{"compound": "hexagonal Sc3Hf2B4N3", "space_group": "P6_3/mmc", "method": "r2SCAN", "magnetization M [μ_B/atom]": 0.00}
{"compound": "Zn2MgWO6", "space_group": "P21/c", "method": "r2SCAN", "median of the optical transition energies [eV]": 6.427}
{"compound": "rock salt-type niobium carbide (110) covered by Pt3Sn(111)", "method": "r2SCAN+rVV10", "equilibrium interfacial distance d_0 [Å]": 2.18}
{"compound": "CaAgCuSi2", "space_group": "I-4m2", "method": "r2SCAN", "a [Å]": 4.146, "c [Å]": 10.23, "D_calc [g/cm^3]": 5.057, "avg. NN distance r_NN [Å]": 2.556, "minimum distance between any two atoms [Å]": 2.313}
{"compound": "orthorhombic LaGe5", "space_group": "Immm", "method": "r2SCAN", "superconducting gap Δ [meV]": 1.3, "spread in the pairing gap Δ [%]": 40, "London magnetic penetration depth [nm]": 46, "ξ [nm]": 65, "phonon-enhanced Sommerfeld coefficient [mJ/(K² mol of formula units)]": 13, "density of states at the Fermi level for both spins [per eV per atom]": 0.43}
{"compound": "tetragonal AgNi2F6", "space_group": "P4_2/mnm", "method": "r2SCAN+U", "atomic volume [Å³ per atom]": 12.2}
{"compound": "Au2SnTeS2", "space_group": "Imm2", "method": "HSE06", "calculated smallest valence-to-conduction band separation at the same k-point [eV]": 1.02, "calculated band-gap energy (incl. SOC) [eV]": 0.86}
{"compound": "monoclinic Bi2O2(C4O4)", "space_group": "C2/m", "method": "r2SCAN+rVV10", "E_form [eV atom⁻¹]": -0.90}
{"compound": "La3Y13O24", "space_group": "C2", "method": "r2SCAN", "remark": "signs depend on the cell's orientation", "lattice contribution to the linear electro-optic coefficient r32 [pm/V]": -0.40, "lattice contribution to the linear electro-optic coefficient r61 [pm/V]": 0.23, "lattice contribution to the linear electro-optic coefficient r12 [pm/V]": 0.22, "lattice contribution to the linear electro-optic coefficient r43 [pm/V]": -0.15, "lattice contribution to the linear electro-optic coefficient r22 [pm/V]": -0.13, "lattice contribution to the linear electro-optic coefficient r41 [pm/V]": 0.01}
{"compound": "tetragonal Ir3Te", "space_group": "P4/nmm", "method": "r2SCAN", "B_0 [GPa]": 59}
{"compound": "orthorhombic Mg2Pd5Sb", "space_group": "Pbam", "method": "r2SCAN", "intensity reflection coefficient at 450 nm [%]": 55, "intensity reflection coefficient at 550 nm [%]": 61, "intensity reflection coefficient at 633 nm [%]": 62, "intensity reflection coefficient at 650 nm [%]": 62}
{"compound": "monoclinic BaFe3As3", "space_group": "P2_1/m", "method": "r2SCAN", "ρ × λ (worst axis) [×10⁻¹⁶ Ω m²]": 174, "transport spin polarization [%]": 39}